{"compound": "MgIn₂Se₄ (magnesium indium selenide)", "space_group": "I4̄2m, tetragonal", "method": "DFT (PBEsol)", "conventional cell volume (14 atoms) [Å³]": 388.5}
{"compound": "zincblende SiGe", "space_group": "F4̄3m, cubic", "method": "PET-MAD-S 1.6 (machine-learned potential)", "conventional cell volume [Å³]": 171.3, "number of formula units Z": 4}